First-principles data

At the PET-OMAD-S+D3(BJ) (machine-learned potential) level, SrAgSeF (space group P4/nmm) shows a volume of the unit cell of 148.5 Å³ and a number of formula units Z of 2. At the LDA level, tetragonal AuIn3P2Se2 (space group P-4m2, tetragonal) shows a volume of the conventional unit cell (Z = 1) of 204.2 Å³ and a volume per atom of 25.52 Å³. According to optB86b-vdW, rhombohedral Pd2TeSe (space group R3m, rhombohedral) has a conventional cell volume (hexagonal axes) of 252.0 Å³ and a number of formula units Z of 3. According to r²SCAN, hexagonal Zr-Mn-Sn compound ZrMn6Sn6 (space group P6/mmm, hexagonal) has a unit cell volume of 244.5 Å³, a number of atoms in the cell of 13 and a volume per atom of 18.81 Å³.